Computed values

| Compound | Symmetry | Case | Theory | Remark | Result |
|---|---|---|---|---|---|
| HgBr2 | P-3m1 | holes | HSE06+SOC | - | thermopower S with 1e+18 carriers/cm³ at 600 K 755 μV/K; thermopower S with 1e+19 carriers/cm³ at 600 K 557 μV/K; thermopower S with 1e+20 carriers/cm³ at 600 K 367 μV/K; thermopower S with 1e+21 carriers/cm³ at 600 K 202 μV/K |
| Y2ZnS4 | Fd-3m | holes | HSE06+SOC | - | thermopower S with 1e+18 carriers/cm³ at 600 K 663 μV/K; thermopower S with 1e+19 carriers/cm³ at 600 K 465 μV/K; thermopower S with 1e+20 carriers/cm³ at 600 K 274 μV/K; thermopower S with 1e+21 carriers/cm³ at 600 K 116 μV/K |
| Na3Al(HPO4)(PO4)(OH) | C2/m | holes | HSE06+SOC | The holes are so heavy that they may hop rather than move in bands, which the calculation assumes | thermopower S with 1e+18 carriers/cm³ at 600 K 765 μV/K; thermopower S with 1e+19 carriers/cm³ at 600 K 567 μV/K; thermopower S with 1e+20 carriers/cm³ at 600 K 367 μV/K; thermopower S with 1e+21 carriers/cm³ at 600 K 162 μV/K |
| CaSnSeS | Pmm2 | electrons | r2SCAN+SOC | The undoped crystal's own electrons and holes change the coefficient by 10 μV/K or more up to 10¹⁸ per cm³ at 300 K, up to 10¹⁹ at 600 K and up to 10¹⁹ at 900 K, and the second set's often at heavier doping and lower temperature too. Those values, of which some even have their sign reversed, hang on the gap, and on giving electrons and holes the same relaxation time. r2SCAN usually makes a gap too narrow. HSE06 gives these bands a gap of 0.13 eV | thermopower S with 1e+18 carriers/cm³ at 600 K 10 μV/K; thermopower S with 1e+19 carriers/cm³ at 600 K -134 μV/K; thermopower S with 1e+20 carriers/cm³ at 600 K -105 μV/K |
| AlSiP | R3m | holes | r2SCAN+SOC | - | thermopower S with 1e+18 carriers/cm³ at 600 K 594 μV/K; thermopower S with 1e+19 carriers/cm³ at 600 K 397 μV/K; thermopower S with 1e+20 carriers/cm³ at 600 K 207 μV/K; thermopower S with 1e+21 carriers/cm³ at 600 K 63 μV/K |
| ScRhSi2 | Pnma | electrons | r2SCAN+SOC | The undoped crystal's own electrons and holes change the coefficient by 10 μV/K or more up to 10²¹ per cm³ at 300 K, up to 10²¹ at 600 K and up to 10²¹ at 900 K, and the second set's often at heavier doping and lower temperature too. Those values, of which some even have their sign reversed, hang on the overlap, and on giving electrons and holes the same relaxation time. HSE06 gives these bands no gap | thermopower S with 1e+18 carriers/cm³ at 600 K 6 μV/K; thermopower S with 1e+19 carriers/cm³ at 600 K 6 μV/K; thermopower S with 1e+20 carriers/cm³ at 600 K 7 μV/K; thermopower S with 1e+21 carriers/cm³ at 600 K 10 μV/K |
| Cs2KRh(CN)6 | P2_1/c | electrons | r2SCAN+SOC | The electrons are so heavy that they may hop rather than move in bands, which the calculation assumes | thermopower S with 1e+18 carriers/cm³ at 600 K -779 μV/K; thermopower S with 1e+19 carriers/cm³ at 600 K -581 μV/K; thermopower S with 1e+20 carriers/cm³ at 600 K -382 μV/K; thermopower S with 1e+21 carriers/cm³ at 600 K -177 μV/K |
| Mg2AlTaN4 | Pmn2_1 | holes | HSE06+SOC | - | thermopower S with 1e+18 carriers/cm³ at 600 K 756 μV/K; thermopower S with 1e+19 carriers/cm³ at 600 K 558 μV/K; thermopower S with 1e+20 carriers/cm³ at 600 K 363 μV/K; thermopower S with 1e+21 carriers/cm³ at 600 K 187 μV/K |
| TbIrSi3 | I4mm | electrons | HSE | - | thermopower S with 1e+18 carriers/cm³ at 600 K 5 μV/K; thermopower S with 1e+19 carriers/cm³ at 600 K 5 μV/K; thermopower S with 1e+20 carriers/cm³ at 600 K 5 μV/K; thermopower S with 1e+21 carriers/cm³ at 600 K 4 μV/K |
| PbTe2 | Pa-3 | electrons | r2SCAN+SOC | The undoped crystal's own electrons and holes change the coefficient by 10 μV/K or more up to 10¹⁹ per cm³ at 300 K, up to 10²⁰ at 600 K and up to 10²¹ at 900 K, and the second set's often at heavier doping and lower temperature too. Those values, of which some even have their sign reversed, hang on the gap, and on giving electrons and holes the same relaxation time. r2SCAN can close a real gap. HSE06 gives these bands no gap | thermopower S with 1e+18 carriers/cm³ at 600 K 26 μV/K; thermopower S with 1e+19 carriers/cm³ at 600 K -8 μV/K; thermopower S with 1e+20 carriers/cm³ at 600 K -196 μV/K; thermopower S with 1e+21 carriers/cm³ at 600 K -113 μV/K |
| Ag2TiTeO6 | R3 | electrons | HSE06+SOC | - | thermopower S with 1e+18 carriers/cm³ at 600 K -509 μV/K; thermopower S with 1e+19 carriers/cm³ at 600 K -314 μV/K; thermopower S with 1e+20 carriers/cm³ at 600 K -146 μV/K; thermopower S with 1e+21 carriers/cm³ at 600 K -44 μV/K |
| SnNb3S6 | P63/mcm | holes | HSE06+SOC | - | thermopower S with 1e+18 carriers/cm³ at 600 K 21 μV/K; thermopower S with 1e+19 carriers/cm³ at 600 K 21 μV/K; thermopower S with 1e+20 carriers/cm³ at 600 K 20 μV/K; thermopower S with 1e+21 carriers/cm³ at 600 K 17 μV/K |
| SrTe2 | I4/mcm | electrons | HSE06+SOC | - | thermopower S with 1e+18 carriers/cm³ at 600 K -707 μV/K; thermopower S with 1e+19 carriers/cm³ at 600 K -511 μV/K; thermopower S with 1e+20 carriers/cm³ at 600 K -317 μV/K; thermopower S with 1e+21 carriers/cm³ at 600 K -148 μV/K |
| Rb3PdH5 | P4/mbm | holes | r2SCAN+SOC | - | thermopower S with 1e+18 carriers/cm³ at 600 K 602 μV/K; thermopower S with 1e+19 carriers/cm³ at 600 K 405 μV/K; thermopower S with 1e+20 carriers/cm³ at 600 K 215 μV/K; thermopower S with 1e+21 carriers/cm³ at 600 K 71 μV/K |
| TaS3 | P2_1/m | holes | r2SCAN+SOC | The undoped crystal's own electrons and holes change the coefficient by 10 μV/K or more up to 10¹⁹ per cm³ at 300 K, up to 10²⁰ at 600 K and up to 10²⁰ at 900 K, and the second set's often at heavier doping and lower temperature too. Those values, of which some even have their sign reversed, hang on the gap, and on giving electrons and holes the same relaxation time. r2SCAN usually makes a gap too narrow. HSE06 gives these bands a gap of 0.49 eV | thermopower S with 1e+18 carriers/cm³ at 600 K -2 μV/K; thermopower S with 1e+19 carriers/cm³ at 600 K 36 μV/K; thermopower S with 1e+20 carriers/cm³ at 600 K 219 μV/K; thermopower S with 1e+21 carriers/cm³ at 600 K 105 μV/K |
| Sr2TiSnO6 | C2/m | holes | HSE06+SOC | - | thermopower S with 1e+18 carriers/cm³ at 600 K 784 μV/K; thermopower S with 1e+19 carriers/cm³ at 600 K 586 μV/K; thermopower S with 1e+20 carriers/cm³ at 600 K 389 μV/K; thermopower S with 1e+21 carriers/cm³ at 600 K 200 μV/K |
| ordered Bi2Te0.5S2.5 | C2/m | holes | r2SCAN+SOC | The undoped crystal's own electrons and holes change the coefficient by 10 μV/K or more up to 10¹⁸ per cm³ at 300 K, up to 10²⁰ at 600 K and up to 10²⁰ at 900 K, and the second set's often at heavier doping and lower temperature too. Those values, of which some even have their sign reversed, hang on the gap, and on giving electrons and holes the same relaxation time. r2SCAN usually makes a gap too narrow. HSE06 gives these bands a gap of 0.33 eV | thermopower S with 1e+18 carriers/cm³ at 600 K -128 μV/K; thermopower S with 1e+19 carriers/cm³ at 600 K 20 μV/K; thermopower S with 1e+20 carriers/cm³ at 600 K 232 μV/K; thermopower S with 1e+21 carriers/cm³ at 600 K 91 μV/K |
| SrZnO2 | Pnma | holes | HSE06+SOC | - | thermopower S with 1e+18 carriers/cm³ at 600 K 758 μV/K; thermopower S with 1e+19 carriers/cm³ at 600 K 559 μV/K; thermopower S with 1e+20 carriers/cm³ at 600 K 361 μV/K; thermopower S with 1e+21 carriers/cm³ at 600 K 168 μV/K |
| Cu2HgSiSe4 | I-42m | electrons | HSE06+SOC | - | thermopower S with 1e+18 carriers/cm³ at 600 K -315 μV/K; thermopower S with 1e+19 carriers/cm³ at 600 K -143 μV/K; thermopower S with 1e+20 carriers/cm³ at 600 K -76 μV/K |
| KAuCl4 | P2_1/c | electrons | HSE06+SOC | - | thermopower S with 1e+18 carriers/cm³ at 600 K -646 μV/K; thermopower S with 1e+19 carriers/cm³ at 600 K -448 μV/K; thermopower S with 1e+20 carriers/cm³ at 600 K -257 μV/K; thermopower S with 1e+21 carriers/cm³ at 600 K -81 μV/K |
| W3MoTe2Se6 | P-6m2 | electrons | HSE06+SOC | - | thermopower S with 1e+18 carriers/cm³ at 600 K -673 μV/K; thermopower S with 1e+19 carriers/cm³ at 600 K -474 μV/K; thermopower S with 1e+20 carriers/cm³ at 600 K -278 μV/K; thermopower S with 1e+21 carriers/cm³ at 600 K -98 μV/K |
| Ba2ZnO3 | C2/c | electrons | HSE06+SOC | - | thermopower S with 1e+18 carriers/cm³ at 600 K -460 μV/K; thermopower S with 1e+19 carriers/cm³ at 600 K -267 μV/K; thermopower S with 1e+20 carriers/cm³ at 600 K -113 μV/K; thermopower S with 1e+21 carriers/cm³ at 600 K -64 μV/K |
| CaV2O6 | C2/m | holes | r2SCAN+SOC | The holes are so heavy that they may hop rather than move in bands, which the calculation assumes | thermopower S with 1e+18 carriers/cm³ at 600 K 855 μV/K; thermopower S with 1e+19 carriers/cm³ at 600 K 657 μV/K; thermopower S with 1e+20 carriers/cm³ at 600 K 459 μV/K; thermopower S with 1e+21 carriers/cm³ at 600 K 262 μV/K |
| PtN2S2 | C2/m | electrons | HSE06+SOC | - | thermopower S with 1e+18 carriers/cm³ at 600 K -789 μV/K; thermopower S with 1e+19 carriers/cm³ at 600 K -591 μV/K; thermopower S with 1e+20 carriers/cm³ at 600 K -393 μV/K; thermopower S with 1e+21 carriers/cm³ at 600 K -196 μV/K |